| formula | symmetry | method | mean nearest-neighbour (NN) distance of titanium for a coordination number of 6 [Å] |
|---|---|---|---|
| HfZrTi2O8 | P2, no. 3 | GGA-PBEsol | 1.969 |